Computed values

At the r²SCAN with HSE06's shift level, amorphous Si65H35 at 1.953 g/cm³ (remark: a learned potential made the glass; this method failed a lab check: refractive index) shows a refractive index at 633 nm of 3.315.

According to r²SCAN with HSE06's shift, glassy C₅₂H₁₉O₅Si₂₄ (mass density 2.405 g cm⁻³) (remark: a learned potential made the glass; this method failed a lab check: refractive index) has a refractive index at 633 nm of 2.824.

At the r²SCAN with HSE06's shift level, glassy In₀.₃₂Zn₀.₃Ga₀.₂₂Ge₀.₁₆O₁.₄₃ (remark: a learned potential made the glass) shows a refractive index at 633 nm of 1.989.